Within r2SCAN+rVV10, TlHg2Cl4 (space group P1, triclinic) is found to have a mean Bader effective charge QB of Tl of 0.76 e, a mean Bader effective charge QB of Hg of 0.72 e and a mean Bader effective charge QB of Cl of -0.55 e.

LaRh3GeB (space group Cmcm) was studied in r2SCAN meta-GGA, where its mean Bader effective charge QB of La equals 1.60 e, its mean Bader effective charge QB of Rh equals -0.61 e, its mean Bader effective charge QB of Ge equals 0.09 e and its mean Bader effective charge QB of B equals 0.13 e.

Within r2SCAN meta-GGA, La2RhAg (space group R3m) is found to have a mean Bader effective charge QB of La of 1.33 e, a mean Bader effective charge QB of Rh of -1.69 e and a mean Bader effective charge QB of Ag of -0.98 e.

Sr5CaTe6 (space group C2/m, monoclinic) was studied in r2SCAN+rVV10, where its mean Bader effective charge QB of Sr equals 1.48 e, its mean Bader effective charge QB of Ca equals 1.50 e and its mean Bader effective charge QB of Te equals -1.48 e.